| compound | space group | theory | result |
|---|---|---|---|
| CH3I | No. 62 | r2SCAN+rVV10 | C 2p PDOS per atom integrated over occupied states 3.4; normalized first moment of the occupied C 2p projected density of states about the VBM -4.72 eV; H 1s PDOS per atom integrated over occupied states 0.6; normalized first moment of the occupied H 1s projected density of states about the VBM -5.41 eV; I 5p PDOS per atom integrated over occupied states 5.0; normalized first moment of the occupied I 5p projected density of states about the VBM -1.25 eV |
| La2Pt4ZnSb3 | No. 115 | DFT (r2SCAN) | La 5d PDOS per atom integrated over occupied states 2.2; centroid of the occupied La 5d PDOS (E_F = 0) -2.61 eV; La 4f PDOS per atom integrated over occupied states 0.2; centroid of the occupied La 4f PDOS (E_F = 0) -1.96 eV; Pt 5d PDOS per atom integrated over occupied states 9.1; centroid of the occupied Pt 5d PDOS (E_F = 0) -3.66 eV |
| PtCuAu2 | No. 99 | DFT (r2SCAN) | Pt 5d PDOS per atom integrated over occupied states 9.2; centroid of the occupied Pt 5d PDOS (E_F = 0) -2.77 eV; Cu 3d PDOS per atom integrated over occupied states 9.7; centroid of the occupied Cu 3d PDOS (E_F = 0) -2.41 eV; Au 5d PDOS per atom integrated over occupied states 9.7; centroid of the occupied Au 5d PDOS (E_F = 0) -4.35 eV |
| Fr2CaZn3F12 | No. 166 | DFT (r2SCAN) | Zn 3d PDOS per atom integrated over occupied states 9.7; centroid of the occupied Zn 3d PDOS (E_F = 0) -4.29 eV; F 2p PDOS per atom integrated over occupied states 5.7; centroid of the occupied F 2p PDOS (E_F = 0) -2.17 eV |